First-principles data

Q: What does DFT (PBEsol) give for LiMg7 (P-6m2) (remark: doubtful)?
A: The energy of mixing from Mg and Li in the P63/mmc structure is -15.98 meV/atom.

Q: What does DFT (PBE) give for Li5Mg3 (Cmmm) (remark: doubtful: the cell and its end members may not have kept one structure)?
A: The energy of mixing from Mg and Li in the P63/mmc structure is -45.16 meV/atom.